Computed values

With r²SCAN, we obtain for a self-localized electron in Li6Ho(BO3)3 in P21/c, #14 a self-trapping energy of 0.85 eV, a level position below the CBM of 3.50 eV, a distortion energy E_dist of 2.65 eV and a hopping barrier of 0.85 eV.

With r²SCAN, we obtain for a small hole polaron in bixbyite In2O3 a self-trapping energy of 0.34 eV, a level energy relative to the VBM (E − E_VBM) of 1.11 eV, a distortion energy E_dist of 0.77 eV and a hopping barrier of 0.09 eV.

Calculations on a self-localized electron in trigonal Mg3Sb2 with r2SCAN+rVV10 (remark: no self-trapped carrier was found) yield a self-trapping energy of 0.00 eV.

With r2SCAN+rVV10, we obtain for a self-localized electron in C17H17NO4Zn in C2, #5 a self-trapping energy of 0.11 eV, a level position below the CBM of 1.52 eV and a distortion energy E_dist of 1.41 eV.

With r2SCAN+rVV10, we obtain for a self-localized electron in BiSb3Te6 in Cm, #8 (remark: no self-trapped carrier was found) a self-trapping energy of 0.00 eV.

With r²SCAN, we obtain for a self-localized electron in Ba(OH)Br in Pnma, #62 (remark: no self-trapped carrier was found) a self-trapping energy of 0.00 eV.

With r²SCAN, we obtain for a small hole polaron in RbMoO3(IO3) in Pna21, #33 a self-trapping energy of 0.64 eV, a level energy relative to the VBM (E − E_VBM) of 1.58 eV, a distortion energy E_dist of 0.94 eV and a hopping barrier of 0.14 eV.

With r²SCAN, we obtain for a self-localized electron in inverse spinel Zn2SnO4 in Imma, #74 (remark: no self-trapped carrier was found) a self-trapping energy of 0.00 eV.